DFT results

Formula, Space group, Functional, Width of the hyperbolic region [eV], Mean interband ε″ (800–2500 nm)
ThMgSi₂, I4₁/amd, r2SCAN meta-GGA, 0.00, 47
MgTi4Zn5, P4/mmm, r2SCAN meta-GGA, 0.00, 29
Sr2Pt4GaAs3, P-4m2, r2SCAN meta-GGA, 0.00, 30
Mg₄Pd₃Cu, R3̄m, r2SCAN meta-GGA, 0.00, 9.1
Ca2Pd4Al3, Cmce, r2SCAN meta-GGA, 0.00, 48
LaAuGe, P63mc, r2SCAN meta-GGA, 0.00, 24
HfCuAl₅, P4/mmm, r2SCAN meta-GGA, 0.00, 31
Mg4PdGa, C2/c, r2SCAN meta-GGA, 0.00, 59
BaNiSb2, Fmm2, r²SCAN+rVV10, 0.34, 22
ordered Ba₀.₅Ca₂.₅Zn₂, P4/mmm, r2SCAN meta-GGA, 0.00, 24
MoCu₄, I4/mmm, r2SCAN meta-GGA, 0.00, 47
monoclinic Nb₆C₅, -, r2SCAN meta-GGA, 0.00, 44
PdPtSb, Pnma, r2SCAN meta-GGA, 0.00, 33
Mg8In3Ga2, Cmmm, r2SCAN meta-GGA, 0.00, 41
Ti₄Sn₂CO, P3̄m1, r2SCAN meta-GGA, 0.00, 33
Y₂Pd₃P, Fmmm, r2SCAN meta-GGA, 0.00, 34